Li3HfZr2Se6 (space group P-31m) / HSE06 / polycrystalline longitudinal sound velocity 4.268 km s⁻¹ / transverse elastic wave velocity in the polycrystal 2.551 km s⁻¹ / θ_D from elastic constants 310.6 K
GeSnC (space group I4_1md) / r2SCAN / theoretical VBM–CBM gap 0.00 eV
CoFCl (space group P2_1/m), atomically thin sheet, 1 monolayer / r2SCAN+rVV10 (remark: doubtful) / m_e* 7.05 m_e
LiHBrI (space group Pm) / r2SCAN / ε_∞ (isotropic average) 3.031 / long-wavelength refractive index n_∞ averaged over polarisation directions 1.741
C7H9ClO3 (space group P21) / r2SCAN+rVV10 / V/N 9.5 Å³/atom
BaAl4S7 (space group Pmn2_1), (100)-oriented surface / r2SCAN / E_surf 0.59 J m⁻²
TaNb2Te6 (space group C2/m) / r2SCAN+rVV10 / energy per unit area required to peel a layer from the bulk 23.8 meV/Å² / exfoliation energy 94 meV per atom / monolayer DOS at E_F 0.40 per eV per atom / single-layer work function Φ 4.68 eV / net magnetic moment of the monolayer 1.39 μB per formula unit
Mg6PdGa3 (space group P21/m) / r2SCAN / 4d-projected electron count per Pd site in the occupied bands 9.6 / occupied Pd 4d band centre relative to E_F -3.32 eV / 4s-projected electron count per Ga site in the occupied bands 1.6 / occupied Ga 4s band centre relative to E_F -6.15 eV / 4p-projected electron count per Ga site in the occupied bands 3.1 / occupied Ga 4p band centre relative to E_F -2.92 eV